orthorhombic TiNiBi (Pmma) by r2SCAN+rVV10 -> ω_p 4.35 eV, rms Fermi velocity ⟨v_F²⟩^(1/2) 5.13 ×10⁵ m/s, figure of merit ρ_0λ 14.7 ×10⁻¹⁶ Ω m², ω_p,min 1.44 eV, highest plasma frequency ω_p in any direction 6.36 eV, electrical resistivity times electron mean free path (ρ·λ) for transport along the best axis 7.74 ×10⁻¹⁶ Ω m²
CaLa3Pt3 (R-3) by r2SCAN -> ω_p 1.93 eV, rms Fermi velocity ⟨v_F²⟩^(1/2) 2.49 ×10⁵ m/s, figure of merit ρ_0λ 36.2 ×10⁻¹⁶ Ω m², ω_p,min 1.88 eV, highest plasma frequency ω_p in any direction 2.04 eV, electrical resistivity times electron mean free path (ρ·λ) for transport along the best axis 34.0 ×10⁻¹⁶ Ω m²
tetragonal NiPd4Cu5 (P4/mmm) by r2SCAN -> ω_p 5.02 eV, rms Fermi velocity ⟨v_F²⟩^(1/2) 4.61 ×10⁵ m/s, figure of merit ρ_0λ 12.3 ×10⁻¹⁶ Ω m², ω_p,min 4.84 eV, highest plasma frequency ω_p in any direction 5.10 eV, electrical resistivity times electron mean free path (ρ·λ) for transport along the best axis 11.7 ×10⁻¹⁶ Ω m²
monoclinic Ta3VW (C2/m) by r2SCAN -> ω_p 3.60 eV, rms Fermi velocity ⟨v_F²⟩^(1/2) 3.25 ×10⁵ m/s, figure of merit ρ_0λ 13.7 ×10⁻¹⁶ Ω m², ω_p,min 3.36 eV, highest plasma frequency ω_p in any direction 4.00 eV, electrical resistivity times electron mean free path (ρ·λ) for transport along the best axis 11.3 ×10⁻¹⁶ Ω m²
monoclinic Sr3Y4S8 (C2/m) by r2SCAN+rVV10 -> ω_p 3.38 eV, rms Fermi velocity ⟨v_F²⟩^(1/2) 6.82 ×10⁵ m/s, figure of merit ρ_0λ 29.6 ×10⁻¹⁶ Ω m², ω_p,min 3.08 eV, highest plasma frequency ω_p in any direction 3.61 eV, electrical resistivity times electron mean free path (ρ·λ) for transport along the best axis 26.2 ×10⁻¹⁶ Ω m²
tetragonal V3Cr2Mn (P4/mmm) by r2SCAN -> ω_p 5.09 eV, rms Fermi velocity ⟨v_F²⟩^(1/2) 4.22 ×10⁵ m/s, figure of merit ρ_0λ 8.90 ×10⁻¹⁶ Ω m², ω_p,min 4.67 eV, highest plasma frequency ω_p in any direction 5.28 eV, electrical resistivity times electron mean free path (ρ·λ) for transport along the best axis 8.08 ×10⁻¹⁶ Ω m²
orthorhombic TiCoAl2 (Cmcm) by r2SCAN -> ω_p 3.64 eV, rms Fermi velocity ⟨v_F²⟩^(1/2) 3.67 ×10⁵ m/s, figure of merit ρ_0λ 14.6 ×10⁻¹⁶ Ω m², ω_p,min 2.84 eV, highest plasma frequency ω_p in any direction 4.08 eV, electrical resistivity times electron mean free path (ρ·λ) for transport along the best axis 11.9 ×10⁻¹⁶ Ω m²
orthorhombic Hf6FeZn5 (Immm) by r2SCAN -> ω_p 2.16 eV, rms Fermi velocity ⟨v_F²⟩^(1/2) 2.48 ×10⁵ m/s, figure of merit ρ_0λ 28.7 ×10⁻¹⁶ Ω m², ω_p,min 1.91 eV, highest plasma frequency ω_p in any direction 2.35 eV, electrical resistivity times electron mean free path (ρ·λ) for transport along the best axis 23.9 ×10⁻¹⁶ Ω m²
tetragonal BaIr2Zn2 (I4/mmm) by r2SCAN -> ω_p 2.32 eV, rms Fermi velocity ⟨v_F²⟩^(1/2) 4.57 ×10⁵ m/s, figure of merit ρ_0λ 44.6 ×10⁻¹⁶ Ω m², ω_p,min 1.87 eV, highest plasma frequency ω_p in any direction 3.03 eV, electrical resistivity times electron mean free path (ρ·λ) for transport along the best axis 26.6 ×10⁻¹⁶ Ω m²
tetragonal MgCu4Zn8 (I4/mmm) by r2SCAN -> ω_p 5.04 eV, rms Fermi velocity ⟨v_F²⟩^(1/2) 8.78 ×10⁵ m/s, figure of merit ρ_0λ 18.9 ×10⁻¹⁶ Ω m², ω_p,min 5.02 eV, highest plasma frequency ω_p in any direction 5.04 eV, electrical resistivity times electron mean free path (ρ·λ) for transport along the best axis 18.7 ×10⁻¹⁶ Ω m²
tetragonal Y6Sc2Mg (P4_2/mnm) by r2SCAN -> ω_p 1.60 eV, rms Fermi velocity ⟨v_F²⟩^(1/2) 1.76 ×10⁵ m/s, figure of merit ρ_0λ 36.8 ×10⁻¹⁶ Ω m², ω_p,min 1.13 eV, highest plasma frequency ω_p in any direction 2.27 eV, electrical resistivity times electron mean free path (ρ·λ) for transport along the best axis 18.8 ×10⁻¹⁶ Ω m²
orthorhombic SrIr2In3 (Cmcm) by r2SCAN -> ω_p 3.29 eV, rms Fermi velocity ⟨v_F²⟩^(1/2) 4.52 ×10⁵ m/s, figure of merit ρ_0λ 22.8 ×10⁻¹⁶ Ω m², ω_p,min 2.78 eV, highest plasma frequency ω_p in any direction 3.76 eV, electrical resistivity times electron mean free path (ρ·λ) for transport along the best axis 18.0 ×10⁻¹⁶ Ω m²
triclinic V2Ni5Ir2 (P-1) by r2SCAN -> ω_p 2.86 eV, rms Fermi velocity ⟨v_F²⟩^(1/2) 1.94 ×10⁵ m/s, figure of merit ρ_0λ 13.0 ×10⁻¹⁶ Ω m², ω_p,min 2.43 eV, highest plasma frequency ω_p in any direction 3.20 eV, electrical resistivity times electron mean free path (ρ·λ) for transport along the best axis 10.5 ×10⁻¹⁶ Ω m²
V2Fe3Ge (P63/mmc) by r2SCAN -> ω_p 2.18 eV, rms Fermi velocity ⟨v_F²⟩^(1/2) 1.60 ×10⁵ m/s, figure of merit ρ_0λ 17.9 ×10⁻¹⁶ Ω m², ω_p,min 2.07 eV, highest plasma frequency ω_p in any direction 2.24 eV, electrical resistivity times electron mean free path (ρ·λ) for transport along the best axis 17.7 ×10⁻¹⁶ Ω m²
monoclinic CeYbSi2O7 (C2) by r2SCAN+U -> ω_p 0.13 eV, rms Fermi velocity ⟨v_F²⟩^(1/2) 0.09 ×10⁵ m/s, figure of merit ρ_0λ 272 ×10⁻¹⁶ Ω m², ω_p,min 0.07 eV, highest plasma frequency ω_p in any direction 0.19 eV, electrical resistivity times electron mean free path (ρ·λ) for transport along the best axis 132 ×10⁻¹⁶ Ω m²
orthorhombic Ir2ZnSn2 (Immm) by r2SCAN -> ω_p 5.38 eV, rms Fermi velocity ⟨v_F²⟩^(1/2) 7.11 ×10⁵ m/s, figure of merit ρ_0λ 12.7 ×10⁻¹⁶ Ω m², ω_p,min 4.78 eV, highest plasma frequency ω_p in any direction 6.18 eV, electrical resistivity times electron mean free path (ρ·λ) for transport along the best axis 10.2 ×10⁻¹⁶ Ω m²
tetragonal YIr2Ga2 (I4/mmm) by r2SCAN -> ω_p 5.40 eV, rms Fermi velocity ⟨v_F²⟩^(1/2) 5.66 ×10⁵ m/s, figure of merit ρ_0λ 10.1 ×10⁻¹⁶ Ω m², ω_p,min 4.99 eV, highest plasma frequency ω_p in any direction 5.59 eV, electrical resistivity times electron mean free path (ρ·λ) for transport along the best axis 9.51 ×10⁻¹⁶ Ω m²
cubic Fe21Al2B6 (Fm-3m) by r2SCAN -> ω_p 2.96 eV, rms Fermi velocity ⟨v_F²⟩^(1/2) 2.27 ×10⁵ m/s, figure of merit ρ_0λ 17.0 ×10⁻¹⁶ Ω m², spin polarization P of the electric current 72 %
monoclinic La4Pt2In5 (P2/m) by r2SCAN -> ω_p 3.29 eV, rms Fermi velocity ⟨v_F²⟩^(1/2) 3.99 ×10⁵ m/s, figure of merit ρ_0λ 19.9 ×10⁻¹⁶ Ω m², ω_p,min 2.72 eV, highest plasma frequency ω_p in any direction 4.15 eV, electrical resistivity times electron mean free path (ρ·λ) for transport along the best axis 13.6 ×10⁻¹⁶ Ω m²
Au2Zn2Bi (I4/mmm) by r2SCAN -> ω_p 6.84 eV, rms Fermi velocity ⟨v_F²⟩^(1/2) 9.97 ×10⁵ m/s, figure of merit ρ_0λ 10.8 ×10⁻¹⁶ Ω m², ω_p,min 5.46 eV, highest plasma frequency ω_p in any direction 7.43 eV, electrical resistivity times electron mean free path (ρ·λ) for transport along the best axis 9.38 ×10⁻¹⁶ Ω m²
SrCaPtAg (F-43m) by r2SCAN -> ω_p 4.97 eV, rms Fermi velocity ⟨v_F²⟩^(1/2) 6.34 ×10⁵ m/s, figure of merit ρ_0λ 14.1 ×10⁻¹⁶ Ω m²
tetragonal Ta2RhCu (P4mm) by r2SCAN -> ω_p 3.76 eV, rms Fermi velocity ⟨v_F²⟩^(1/2) 3.79 ×10⁵ m/s, figure of merit ρ_0λ 14.0 ×10⁻¹⁶ Ω m², ω_p,min 2.49 eV, highest plasma frequency ω_p in any direction 4.25 eV, electrical resistivity times electron mean free path (ρ·λ) for transport along the best axis 10.9 ×10⁻¹⁶ Ω m²
rhombohedral Ac2Rh (R-3m) by r2SCAN+rVV10 -> ω_p 3.55 eV, rms Fermi velocity ⟨v_F²⟩^(1/2) 4.86 ×10⁵ m/s, figure of merit ρ_0λ 19.7 ×10⁻¹⁶ Ω m², ω_p,min 3.26 eV, highest plasma frequency ω_p in any direction 3.69 eV, electrical resistivity times electron mean free path (ρ·λ) for transport along the best axis 18.4 ×10⁻¹⁶ Ω m²
tetragonal MnCo5Zn2 (I4/mmm) by r2SCAN -> ω_p 3.60 eV, rms Fermi velocity ⟨v_F²⟩^(1/2) 3.60 ×10⁵ m/s, figure of merit ρ_0λ 14.9 ×10⁻¹⁶ Ω m², ω_p,min 2.36 eV, highest plasma frequency ω_p in any direction 4.08 eV, electrical resistivity times electron mean free path (ρ·λ) for transport along the best axis 11.5 ×10⁻¹⁶ Ω m²
orthorhombic Ag2AuZn4 (Cmmm) by r2SCAN -> ω_p 6.84 eV, rms Fermi velocity ⟨v_F²⟩^(1/2) 10.9 ×10⁵ m/s, figure of merit ρ_0λ 12.0 ×10⁻¹⁶ Ω m², ω_p,min 6.39 eV, highest plasma frequency ω_p in any direction 7.09 eV, electrical resistivity times electron mean free path (ρ·λ) for transport along the best axis 11.0 ×10⁻¹⁶ Ω m²
hexagonal Ca2RhGa3 (P6_3/mmc) by r2SCAN -> ω_p 4.05 eV, rms Fermi velocity ⟨v_F²⟩^(1/2) 5.50 ×10⁵ m/s, figure of merit ρ_0λ 17.2 ×10⁻¹⁶ Ω m², ω_p,min 3.70 eV, highest plasma frequency ω_p in any direction 4.22 eV, electrical resistivity times electron mean free path (ρ·λ) for transport along the best axis 15.4 ×10⁻¹⁶ Ω m²
orthorhombic Nb6W5Al (Immm) by r2SCAN -> ω_p 4.54 eV, rms Fermi velocity ⟨v_F²⟩^(1/2) 4.81 ×10⁵ m/s, figure of merit ρ_0λ 12.3 ×10⁻¹⁶ Ω m², ω_p,min 4.19 eV, highest plasma frequency ω_p in any direction 4.70 eV, electrical resistivity times electron mean free path (ρ·λ) for transport along the best axis 11.1 ×10⁻¹⁶ Ω m²
orthorhombic CaCoNi (Imma) by r2SCAN -> ω_p 3.75 eV, rms Fermi velocity ⟨v_F²⟩^(1/2) 3.79 ×10⁵ m/s, figure of merit ρ_0λ 14.9 ×10⁻¹⁶ Ω m², ω_p,min 3.51 eV, highest plasma frequency ω_p in any direction 3.98 eV, electrical resistivity times electron mean free path (ρ·λ) for transport along the best axis 11.5 ×10⁻¹⁶ Ω m²
monoclinic Ba2Ca2Ni3C5 (C2/m) by r2SCAN -> ω_p 1.39 eV, rms Fermi velocity ⟨v_F²⟩^(1/2) 2.86 ×10⁵ m/s, figure of merit ρ_0λ 76.1 ×10⁻¹⁶ Ω m², ω_p,min 0.67 eV, highest plasma frequency ω_p in any direction 1.83 eV, electrical resistivity times electron mean free path (ρ·λ) for transport along the best axis 44.4 ×10⁻¹⁶ Ω m²
orthorhombic Rh2IrPt (Pmmm) by r2SCAN -> ω_p 7.92 eV, rms Fermi velocity ⟨v_F²⟩^(1/2) 5.61 ×10⁵ m/s, figure of merit ρ_0λ 4.72 ×10⁻¹⁶ Ω m², ω_p,min 7.21 eV, highest plasma frequency ω_p in any direction 8.40 eV, electrical resistivity times electron mean free path (ρ·λ) for transport along the best axis 4.40 ×10⁻¹⁶ Ω m²
Ca4Ga3 (R-3m) by r2SCAN -> ω_p 2.87 eV, rms Fermi velocity ⟨v_F²⟩^(1/2) 4.49 ×10⁵ m/s, figure of merit ρ_0λ 27.9 ×10⁻¹⁶ Ω m², ω_p,min 2.53 eV, highest plasma frequency ω_p in any direction 3.02 eV, electrical resistivity times electron mean free path (ρ·λ) for transport along the best axis 24.9 ×10⁻¹⁶ Ω m²
orthorhombic Y2CoIrGa (Imm2) by r2SCAN -> ω_p 3.36 eV, rms Fermi velocity ⟨v_F²⟩^(1/2) 3.93 ×10⁵ m/s, figure of merit ρ_0λ 19.3 ×10⁻¹⁶ Ω m², ω_p,min 2.50 eV, highest plasma frequency ω_p in any direction 4.33 eV, electrical resistivity times electron mean free path (ρ·λ) for transport along the best axis 13.6 ×10⁻¹⁶ Ω m²